Task: estimate the DFT-LDA result for an Au-for-Rh substitution (Au_Rh) (site 1 of 2) in NbRh (Pmma) (1/12 substitution).
Answer: density of states within about 0.4 eV of the Fermi energy 0.866 states/eV per atom